{"formula": "Pb₇K₂", "sg": "#164", "xc": "r2SCAN meta-GGA", "total magnetic moment [μB/formula unit]": 0.00}
{"formula": "Ga₃Rh₃W₂VTi₃", "sg": "#44", "xc": "DFT (PBEsol)", "remark": "not the ground state", "total magnetic moment [μB/formula unit]": 4.06}
{"formula": "Cr₂TeO₆", "sg": "#136", "xc": "r2SCAN+U", "total magnetic moment [μB/formula unit]": 0.00}
{"formula": "UTlF₆", "sg": "#148", "xc": "TM", "remark": "another spin order may be lower", "total magnetic moment [μB/formula unit]": 1.00}
{"formula": "Cu2HgSiTe2S2", "sg": "C2", "xc": "r2SCAN meta-GGA", "total magnetic moment [μB/formula unit]": 0.00}
{"formula": "L11 PtCu", "sg": "R-3m", "xc": "r2SCAN meta-GGA", "total magnetic moment [μB/formula unit]": 0.00}
{"formula": "CuAlTe2", "sg": "I-42d", "xc": "r2SCANh", "total magnetic moment [μB/formula unit]": 0.00}
{"formula": "CuMnO2", "sg": "P-1", "xc": "HSE06 hybrid DFT", "total magnetic moment [μB/formula unit]": 0.00}
{"formula": "Cr4Al11", "sg": "P-1", "xc": "SOGGA", "remark": "doubtful: the cell's symmetry or starting geometry may have kept it from a lower structure; other calculations of this phase find no net moment", "total magnetic moment [μB/formula unit]": 3.57}
{"formula": "CuMn2F6", "sg": "P-1", "xc": "r2SCAN+U", "total magnetic moment [μB/formula unit]": 4.00}
{"formula": "AuFeO", "sg": "#8", "xc": "r2SCAN meta-GGA", "total magnetic moment [μB/formula unit]": 1.93}
{"formula": "Cu₂BiSbSe₂S₂", "sg": "#31", "xc": "r2SCAN+D4", "total magnetic moment [μB/formula unit]": 0.00}
{"formula": "Ni₃CoMn₃Mg", "sg": "#99", "xc": "r2SCAN meta-GGA", "total magnetic moment [μB/formula unit]": 14.10}
{"formula": "VTaO₄", "sg": "#47", "xc": "SCAN", "remark": "another spin order may be lower", "total magnetic moment [μB/formula unit]": 1.89}
{"formula": "Li3Fe3OF7", "sg": "Cc", "xc": "r2SCAN meta-GGA", "total magnetic moment [μB/formula unit]": 0.00}
{"formula": "BeMgH₄", "sg": "#62", "xc": "r2SCAN meta-GGA", "total magnetic moment [μB/formula unit]": 0.00}
{"formula": "Ruddlesden-Popper Fe₂Sr₃O₇", "xc": "r2SCAN+U", "total magnetic moment [μB/formula unit]": 8.00}
{"formula": "OsScFe₂O₈", "sg": "#65", "xc": "r2SCAN+U", "total magnetic moment [μB/formula unit]": 0.00}
{"formula": "AuPd₂Ni", "sg": "#123", "xc": "DFT (PBEsol)", "total magnetic moment [μB/formula unit]": 1.0}
{"formula": "Ca₂AsBr", "sg": "#166", "xc": "r2SCAN meta-GGA", "total magnetic moment [μB/formula unit]": 0.00}
{"formula": "NiPtFe₆", "sg": "#123", "xc": "DFT (PBEsol)", "remark": "another spin order may be lower", "total magnetic moment [μB/formula unit]": 16.95}
{"formula": "1T-Nb2CS2", "sg": "P-3m1", "xc": "r2SCAN+D3", "total magnetic moment [μB/formula unit]": 0.00}
{"formula": "SrMoB₂O₆", "sg": "#148", "xc": "r2SCAN+U", "total magnetic moment [μB/formula unit]": 2.0}
{"formula": "Nb2Ni8TlSb2", "sg": "I4/mmm", "xc": "r2SCAN meta-GGA", "total magnetic moment [μB/formula unit]": 0.00}
{"formula": "Cu₃K₂P₄O₁₂F₄", "sg": "#14", "xc": "r2SCAN+U", "total magnetic moment [μB/formula unit]": 1.0}
{"formula": "RhNb₅", "sg": "#65", "xc": "DFT (PBEsol)", "total magnetic moment [μB/formula unit]": 0.00}
{"formula": "monoclinic FeGe", "xc": "r2SCAN meta-GGA", "total magnetic moment [μB/formula unit]": 2.27}
{"formula": "Cd₃(OH)₆·2H₂O", "sg": "#10", "xc": "r2SCAN+rVV10", "total magnetic moment [μB/formula unit]": 0.00}
{"formula": "AlB2-type UB₂", "xc": "r2SCAN+rVV10", "total magnetic moment [μB/formula unit]": 1.17}
{"formula": "HfMn₂S₆", "sg": "#164", "xc": "r2SCAN+rVV10", "remark": "the magnetic order is undecided", "total magnetic moment [μB/formula unit]": 6.00}
{"formula": "NdSH", "sg": "#129", "xc": "LDA (VWN)", "remark": "another spin order may be lower", "total magnetic moment [μB/formula unit]": 3.03}
{"formula": "Sn₃CoAu₃", "sg": "#148", "xc": "DFT (PBEsol)", "remark": "another spin order may be lower", "total magnetic moment [μB/formula unit]": 1.23}